DFT results

According to r²SCAN, Nb2AuGa3 (P63/mmc) has a states at the Fermi level per eV per atom of its element (Nb 4d) of 0.52, a states at the Fermi level per eV per atom of its element (Au 5d) of 0.067, a states at the Fermi level per eV per atom of its element (Ga 4s) of 0.004 and a states at the Fermi level per eV per atom of its element (Ga 4p) of 0.072.
At the GGA-PBEsol level, La2Co2I (P-6m2) shows a lowest optical phonon at the zone centre (negative if imaginary) of 55.49 cm⁻¹, a resistivity from phonons at 300 K (in the basal plane) of 71.59 μΩ cm, a resistivity from phonons at 300 K (along c) of 2543 μΩ cm, an electron-phonon coupling constant λ of 0.454 and an electrons' mean free path at 300 K of 2.924 nm.
At the evGW0@PBEsol level, Ge$_{2}$SiN$_{4}$ (I$\bar{4}$2d, No. 122) (+1% strain applied along the [001] axis) shows an onset of strong absorption (10 per μm) of 5.987 eV, a reflectance at 589 nm of 12.91 %, a refractive index at 589 nm of 2.122, an extinction coefficient at 589 nm of 0.000, a refractive index at 193 nm of 2.595 and an extinction coefficient at 193 nm of 0.223.
At the r²SCAN level, Y2MnSi (Amm2, #38) shows an absorption of a small sphere in water (400 to 700 nm) of 18 μm²/μm³ and an absorption of a small sphere in water (700 to 1350 nm) of 5.1 μm²/μm³.
At the r²SCAN level, SnGa$_{2}$Pd$_{8}$ (Immm, No. 71) shows a nearest neighbours (Pd–Ga) of 2.57 Å, a nearest neighbours (Pd–Pd) of 2.73 Å and a nearest neighbours (Pd–Sn) of 2.73 Å.
According to r²SCAN, SnNb$_{3}$P$_{2}$ (P$\bar{6}$m2, No. 187) has a formation energy of -0.73 eV/atom.
At the HSE level, D022 NbAl3 (I4/mmm) (-1.5% uniaxial strain along [100]) shows a calculated band gap of 0.00 eV. Experiment gives unstrained NbAl3 (tI8 (Al3Ti type), I4/mmm) a band gap of 0 eV (a metal, no gap).
According to r2SCAN+U, KPuO$_{11}$N$_{3}$ (C2/c, No. 15) has a volume of 14.1 Å³/atom.
At the r²SCAN level, Mg2Cu2Al3 (C2/m) shows a field gradient Vzz (Mg) of -0.97 ×10²¹ V/m², a field gradient's asymmetry (Mg) of 0.18, a quadrupole coupling size (Mg) of 4.69 MHz, a highest NQR line (Mg) of 1.40 MHz, a field gradient Vzz (Cu) of 1.13 ×10²¹ V/m² and a field gradient's asymmetry (Cu) of 0.15.
At the r²SCAN level, IrYb$_{2}$LiO$_{6}$ (P2$_{1}$/c, No. 14) shows an energy above hull of 23 meV/atom, a cohesive energy of 5.36 eV/atom, a density of 9.65 g/cm³ and a formation energy with spin-orbit coupling of -2.410 eV/atom.
According to r²SCAN, AgZn (I41/amd) has an elastic constant (C11) of 119 GPa, an elastic constant (C12) of 115 GPa, an elastic constant (C13) of 84.6 GPa, an elastic constant (C33) of 142 GPa, an elastic constant (C44) of 46.0 GPa and an elastic constant (C66) of 70.9 GPa.
According to r²SCAN, the (100) β-Zr$_{2}$O$_{9}$P$_{2}$ surface (terminated by 2 O over Zr$_{2}$O$_{5}$P$_{2}$) has an outer atoms move out from slab middle (O) of -0.04 Å.